{"formula": "Fr2Pd3Te4", "sg": "Fmmm", "xc": "r²SCAN+rVV10", "hole effective mass along b [m_e]": 0.55, "a-axis hole mass m_h,a [m_e]": 0.63, "m_h* (∥ c) [m_e]": 5.7}
{"formula": "Ca2MgTe2S", "sg": "Immm", "xc": "LDA", "remark": "doubtful", "effective mass of electrons [m_e]": 0.44}
{"formula": "Cu3PSe3S", "sg": "Cm", "xc": "r2SCAN", "pressure coefficient of the band gap dE_g/dP [meV/GPa]": 20.1, "computed slope of E_g versus the natural logarithm of volume [eV]": -1.53, "computed a_V (lowest direct gap) [eV]": -3.51, "modulus of hydrostatic compression [GPa]": 76.0}
{"formula": "CdTeO4 (cadmium tellurate)", "sg": "P2/c", "xc": "r2SCAN", "energy above the hull (EAH) [meV atom⁻¹]": 12, "cohesive energy E_c [eV/atom]": 3.63, "calculated density [g/cm3]": 6.59, "formation enthalpy with spin-orbit coupling [eV/atom]": -1.165}
{"formula": "La2Cu3ZnGe4", "sg": "P-4m2", "xc": "r2SCAN", "La 5d partial density of states at the Fermi level per eV per La atom": 0.37, "La 4f partial density of states at the Fermi level per eV per La atom": 0.088, "Cu 3d partial density of states at the Fermi level per eV per Cu atom": 0.11, "Zn 3d partial density of states at the Fermi level per eV per Zn atom": 0.013, "Ge 4s partial density of states at the Fermi level per eV per Ge atom": 0.027, "Ge 4p partial density of states at the Fermi level per eV per Ge atom": 0.30}
{"formula": "BaTiO3", "sg": "R-3", "observed": "BaTiO3 (P4mm): formation enthalpy = -1659.8 kJ/mol (298 K)", "xc": "r2SCAN", "formation enthalpy [eV/atom]": -3.27}
{"formula": "Ba2RhAu", "sg": "Amm2", "xc": "r2SCAN", "imaginary part of the interband dielectric function at 0.5 eV": 32, "imaginary part of the interband dielectric function at 0.75 eV": 31, "imaginary part of the interband dielectric function at 1 eV": 26, "imaginary part of the interband dielectric function at 1.25 eV": 21, "imaginary part of the interband dielectric function at 1.5 eV": 21, "imaginary part of the interband dielectric function at 2 eV": 15}
{"formula": "SrFeSi2O6", "sg": "I4/m", "xc": "r²SCAN+U", "net magnetization [μB per atom]": 0.00}
{"formula": "RhCuAl4", "sg": "C2/m", "xc": "MS2", "computed bandgap [eV]": 0.00}
{"formula": "MoPt2", "sg": "I4/mmm", "xc": "r2SCAN", "imaginary part of the interband dielectric function at 0.5 eV": 105, "imaginary part of the interband dielectric function at 0.75 eV": 76, "imaginary part of the interband dielectric function at 1 eV": 59, "imaginary part of the interband dielectric function at 1.25 eV": 44, "imaginary part of the interband dielectric function at 1.5 eV": 40, "imaginary part of the interband dielectric function at 2 eV": 26}
{"formula": "TaSe2S", "sg": "Cmcm", "xc": "r²SCAN+rVV10", "elastic stiffness C44 [GPa]": 9.0, "elastic stiffness C55 [GPa]": 49.8, "elastic stiffness C66 [GPa]": 12.0}
{"formula": "CuAl8", "sg": "I4/mmm", "case": "+2% equibiaxial strain in (001)", "xc": "HSE06", "computed bandgap [eV]": 0.00}
{"formula": "Bi2TeO6", "sg": "Cmce", "case": "conduction electrons", "xc": "HSE06 with spin–orbit coupling", "Seebeck coefficient at 600 K and a carrier concentration of 1e+18 cm⁻³ [uV/K]": -478, "Seebeck coefficient at 600 K and a carrier concentration of 1e+19 cm⁻³ [uV/K]": -283, "Seebeck coefficient at 600 K and a carrier concentration of 1e+20 cm⁻³ [uV/K]": -116, "Seebeck coefficient at 600 K and a carrier concentration of 1e+21 cm⁻³ [uV/K]": -49}
{"formula": "CsAlO2", "sg": "Fd-3m", "xc": "r2SCAN", "number of 5p electrons per cesium atom in filled states": 5.9, "DOS-weighted average of E − E_VBM over occupied Cs 5p states [eV]": -7.46, "number of 3p electrons per aluminum atom in filled states": 0.8, "DOS-weighted average of E − E_VBM over occupied Al 3p states [eV]": -3.16, "number of 2p electrons per oxygen atom in filled states": 5.3, "DOS-weighted average of E − E_VBM over occupied O 2p states [eV]": -1.84}
{"formula": "Sc3Ir", "sg": "Pnma", "xc": "r2SCAN", "L* value": 75, "CIELAB a*": -1, "b* value": 9, "chroma C*": 9}
{"formula": "film of hexagonal CdSe(11-20) on tetragonal RbAlF4(001)", "xc": "r²SCAN+rVV10", "separation work [J m⁻²]": 0.153, "closest atomic contact across the interface [angstrom]": 3.48, "dipole potential step across the interface [eV]": 0.700}
{"formula": "V2CuAl", "sg": "I4/mmm", "xc": "r2SCAN", "bare conduction-electron plasma energy E_p [eV]": 3.68, "unscreened plasma energy (minimum over polarisation directions) [eV]": 3.34, "lowest-energy plasmon [eV]": 17.52, "fraction of incident sunlight absorbed by an opaque specimen [%]": 47, "luminous transmittance of a 10 nm thick film [%]": 16, "hyperbolic spectral bandwidth Δ(ħω) [eV]": 0.00}
{"formula": "ErLu2N3", "sg": "P-3m1", "xc": "HSE06", "remark": "4f levels left out", "computed minimum vertical gap between the valence and conduction bands [eV]": 1.54}
{"formula": "(101)-oriented Ca4Pt3Au surface", "sg": "P4/mmm", "case": "top layer a half layer of Pt, then 2 Ca", "xc": "r2SCAN", "γ_surf [J m⁻²]": 0.94}
{"formula": "KLaSiSe4", "sg": "P2_1", "xc": "r²SCAN+rVV10", "valence-band separation E_v1 − E_v2 [eV]": 0.14}
{"formula": "BeCd3S4", "sg": "I-42m", "case": "-1% uniaxial strain along [110]", "xc": "PET-OMAD-S (machine-learned potential)", "strain energy E_s [meV atom⁻¹]": 0.501, "σ_uniaxial (tensile > 0) [GPa]": -0.728}
{"formula": "TiWMnFe", "sg": "F-43m", "xc": "r2SCAN", "bare conduction-electron plasma energy E_p [eV]": 3.64, "lowest-energy plasmon [eV]": 10.97, "fraction of incident sunlight absorbed by an opaque specimen [%]": 40, "luminous transmittance of a 10 nm thick film [%]": 10, "mean interband ε″ (800–2500 nm)": 40}
{"formula": "LaV0.5As0.5O4", "sg": "P2_1/c", "case": "random substitutional alloy", "xc": "r2SCAN", "enthalpy of mixing [meV atom⁻¹]": -0.1, "Ω (regular solution model) [eV per shared site]": -0.003, "calculated density [g/cm3]": 5.29, "(V − V_Vegard)/V_Vegard [%]": 0.0}
{"formula": "K2CaUTe4", "sg": "P2/m", "xc": "r²SCAN+rVV10 shifted to the HSE06 gap", "n(589 nm) at 31° from c": 2.39, "b-axis refractive index at 589 nm": 2.64, "n(589 nm) at 13° from the a axis": 2.72}